Ca3GeO0.25N0.75 (Pm-3m), disordered solid solution
functional: r2SCAN meta-GGA
E_mix: -9.2 meV per atom
alloy interaction parameter: -0.244 eV per shared site
net spin moment ms: 0.03 Bohr magnetons per atom
mass density: 3.17 g cm⁻³
excess volume over the linear Vegard interpolation between end members: 0.0 %

Sr0.762Ca2.238SnO (Pm-3m), random alloy
functional: r²SCAN+rVV10
E_mix: 16.9 meV per atom
alloy interaction parameter: 0.149 eV per shared site
mass density: 4.14 g cm⁻³
excess volume over the linear Vegard interpolation between end members: 0.4 %

Lu2Ru0.75Sn1.25O7 (Fd-3m), disordered solid solution
functional: r2SCAN meta-GGA
E_mix: 7.7 meV per atom
alloy interaction parameter: 0.181 eV per shared site
mass density: 8.57 g cm⁻³
excess volume over the linear Vegard interpolation between end members: 0.0 %

Sr0.1Ca0.9Ni4O8 (R-3m), disordered solid solution
functional: r²SCAN+U
E_mix: 1.2 meV per atom
alloy interaction parameter: 0.172 eV per shared site
net spin moment ms: 0.00 Bohr magnetons per atom
mass density: 4.34 g cm⁻³
excess volume over the linear Vegard interpolation between end members: 0.0 %

HgTe0.119S0.881 (P3_221), disordered solid solution
functional: r²SCAN+rVV10
E_mix: 12.6 meV per atom
alloy interaction parameter: 0.240 eV per shared site
mass density: 8.16 g cm⁻³
excess volume over the linear Vegard interpolation between end members: 1.0 %

Mg0.114Cd0.886Se (F-43m), disordered solid solution
functional: r²SCAN+rVV10
E_mix: 0.9 meV per atom
alloy interaction parameter: 0.018 eV per shared site
mass density: 5.36 g cm⁻³
excess volume over the linear Vegard interpolation between end members: 0.0 %